DFT results

Calculations on LiInSeS [I2$_1$2$_1$2$_1$, #24] with r2SCAN shifted to the HSE06 gap yield a refractive index at 589 nm (along a) of 2.39, a refractive index at 589 nm (along b) of 2.37 and a refractive index at 589 nm (along c) of 2.38.
Calculations on RbMgZnCl$_5$ [C2/c, #15] with r2SCAN+rVV10 shifted to the HSE06 gap yield a refractive index at 589 nm (at 11° from a) of 1.69, a refractive index at 589 nm (along b) of 1.70 and a refractive index at 589 nm (at 33° from c) of 1.71.
Calculations on Cs$_2$TaSBr$_5$ [I4mm, #107] with r2SCAN+rVV10 shifted to the HSE06 gap yield a refractive index at 589 nm (across c) of 2.07 and a refractive index at 589 nm (along c) of 2.17.
Calculations on Li$_2$Ni(CO$_3$)$_2$ [P2$_1$/c, #14] with r2SCAN+U shifted to the HSE06 gap yield a refractive index at 589 nm (at 36° from c) of 1.54, a refractive index at 589 nm (at 13° from a) of 1.69 and a refractive index at 589 nm (along b) of 1.74.